Calculated properties

Within r²SCAN, rhombohedral LiErSe2 [R-3m, no. 166] is found to have an electron mass (in the ab plane) of 0.40 m_e and an electron mass (along c) of 0.55 m_e.
Within DFT-LDA, tetragonal Mg2NbIn [P4/mmm, no. 123] is found to have a density of states within about 0.2 eV of the Fermi level of 0.382 states/eV per atom and a mean Fermi velocity of 4.465 10⁵ m/s.
Within r2SCAN+rVV10, Pm-3m FeCo(110) on Pnma Sb2Se3(100) is found to have a shortest distance across of 2.36 Å and an interface dipole of 0.24 eV.
Within GGA-PBEsol, CrPt5 [P4/mmm] is found to have a spin polarisation near the Fermi level of 4.47 %, a shear modulus (Hill average) of 99.79 GPa, a Young's modulus (Hill average) of 268.3 GPa, an elastic constant C11 of 506.7 GPa, an elastic constant C12 of 151.9 GPa and an elastic constant C13 of 217.9 GPa.